## Ta4VW in P4mm
PET-OMat-S (machine-learned potential) results
E − E(Pmmm ordering): 0.411 meV per atom